First-principles data

Compound  Symmetry  Theory  Result
Bi2 La4 P1 Sb1  P2/m, monoclinic  DFT (PBEsol)  conventional cell volume 260.3 Å³; number of formula units Z 1
SrPb2Sb2  R-3m  DFT (PBEsol)  volume of the unit cell (hexagonal axes, Z = 3) 503.7 Å³
Zn5S3Se2  C2  DFT (PBEsol)  unit cell volume 408.1 Å³; number of formula units Z 2; volume per atom 20.40 Å³
magnesium zinc oxide Mg₃ZnO₄  R3m, rhombohedral  rigid-ion Morse (force field)  conventional cell volume (hexagonal axes) 455.0 Å³; number of formula units Z 6
C₄H₁₀CaN₂O₅  P-1, triclinic  r2SCAN+rVV10  cell volume 365.6 Å³; number of formula units Z 2
witherite (barium carbonate)  Pnma, orthorhombic  MACE-MPA-0 (a learned potential that was trained on PBE), at its own relaxed structure and not DFT's  volume of the conventional unit cell 318.4 Å³; number of formula units Z 4
intermetallic TiMnFePt  F-43m, cubic  PET-OMat-S (machine-learned potential)  cell volume (16 atoms) 224.2 Å³
strontium gallium phosphide SrGa₂P₂  P6₃/mmc, hexagonal  DFT (PBEsol)  unit cell volume 219.0 Å³; number of formula units Z 2
silver cobalt bromide Ag₂CoBr₄  I-42m, tetragonal  r2SCAN+rVV10  unit cell volume (Z = 2) 405.6 Å³; volume per atom 28.97 Å³
C1 Hf3 N2  P-3m1, trigonal  PET-OMat-S (machine-learned potential)  unit cell volume 71.84 Å³; number of formula units Z 1
C40 tantalum disilicide  P6₂22, hexagonal  PET-OMat-S (machine-learned potential)  unit cell volume (9 atoms) 132.3 Å³
quaternary Heusler MnCoNiSn  -  DFT (r2SCAN)  volume of the unit cell (Z = 4) 220.0 Å³; volume per atom 13.75 Å³
As2 Se2 Sn1 Ti1  Imm2, orthorhombic  MACE-MPA-0 (machine-learned potential)  cell volume (12 atoms) 274.1 Å³
lanthanum yttrium plutonium sulfide LaY₂PuS₄  P2/m, monoclinic  DFT (r2SCAN)  cell volume V (Z = 1) 180.6 Å³
rock-salt YAs  Fm-3m  PET-OMat-S (machine-learned potential)  unit-cell volume 198.2 Å³; number of atoms in the cell 8
AgCr4NiS8  F-43m  PET-OMat-S (machine-learned potential)  conventional cell volume 981.4 Å³; number of atoms in the cell 56